Calculated properties

When rock-salt TmTe (4f states included as valence states) is calculated with HSE06, the spin moment of Tm is 1.02 μB.